| Crystal | Symmetry | Method | Result |
|---|---|---|---|
| Ag1 Al2 Cu1 S4 | I-42m | r²SCAN | vibrational entropy at 50 K 29.6 J/(mol K); vibrational entropy at 100 K 77.6 J/(mol K); vibrational entropy at 200 K 164.0 J/(mol K); vibrational entropy at 298 K 229.6 J/(mol K); vibrational entropy at 600 K 359.2 J/(mol K); vibrational entropy at 1000 K 458.4 J/(mol K) |
| ZrNb3B4 | Pmm2 | r²SCAN | E_hull 27 meV/atom; cohesive energy per atom 7.04 eV per atom; electronic DOS g(EF) 0.24 per eV per atom; bare electronic specific heat coefficient γ 4.56 mJ/(mol K²); volumetric mass density 7.20 g/cm3 |